Computed values

With r2SCAN, we obtain for lead-tin yellow type I in P42/mbc, no. 135 (at 300 kelvin) an ω at 50% κ_ph accumulation (100 nm grains) of 43 cm^-1 and an ω at 90% κ_ph accumulation (100 nm grains) of 277 cm^-1.